Computed values

1. Er2S3 (space group Pnma): HSE06 (remark: 4f levels left out) calculated least direct gap 1.38 eV; vs experiment: Er2S3 (monoclinic, P21/m): band gap 2.58 eV (single crystal)
2. CdNa<sub>2</sub>Ge<sub>2</sub>Se<sub>6</sub> (space group #9): optB86b-vdW formation energy -0.58 eV/atom
3. PdIn (space group Pm-3m): r²SCAN mean phonon frequency (Pd) 87 cm-1, mean phonon frequency (In) 119 cm-1
4. VP<sub>2</sub>O<sub>7</sub> (space group #15): r2SCAN+U and HSE06 highest polar longitudinal frequency 1366 cm-1
5. HfNd<sub>2</sub>S<sub>5</sub> (space group #62), at a temperature of 600 K: r²SCAN lattice thermal conductivity (a) 1.2 W/(m K), lattice thermal conductivity (b) 1.9 W/(m K), lattice thermal conductivity (c) 1.6 W/(m K)
6. Zn<sub>4</sub>CdSe<sub>5</sub> (space group #119), lithium substituting for zinc, 4e (0, 0, 0.39): r2SCAN with HSE06 band edges transition level above valence band (0/-1) 0.08 eV, transition level below conduction band (0/-1) 2.03 eV
7. AgTeF<sub>5</sub> (space group #15): r²SCAN electron density of states mass 6.2 m_e, effective density of conduction states at 300 K 3.9e+20 per cm³, distance to the next conduction band 1.39 eV, hole mass 0.96 m_e, hole density of states mass 1.8 m_e, effective density of valence states at 300 K 6.1e+19 per cm³
8. RhNa<sub>2</sub>SbSe<sub>4</sub> (space group #11), 2:2 superlattice: PBEsol shear modulus (Hill average) 21.68 GPa, Young's modulus (Hill average) 55.70 GPa, Poisson's ratio (Hill average) 0.284, longitudinal speed of sound in a polycrystal 3.683 km/s, transverse speed of sound in a polycrystal 2.022 km/s, elastic Debye temperature 236.1 K
9. La5PAs4 (space group Immm): r²SCAN formation energy -1.85 eV/atom
10. Ca2MgSnN (space group P4/mmm): r²SCAN nearest neighbours (Mg–N) 2.08 Å, nearest neighbours (Ca–N) 2.52 Å, nearest neighbours (Ca–Sn) 3.27 Å
11. VTl<sub>3</sub>K<sub>3</sub>Br<sub>8</sub> (space group #166): r2SCAN with spin–orbit coupling orbital moments (spins along c, V) -0.012 μB, orbital moments (spins along a, V) -0.014 μB
12. CoFe<sub>3</sub> (space group #67): r²SCAN interband ε2 (0.5 eV) 52, interband ε2 (0.75 eV) 29, interband ε2 (1 eV) 23, interband ε2 (1.25 eV) 20, interband ε2 (1.5 eV) 19, interband ε2 (2 eV) 17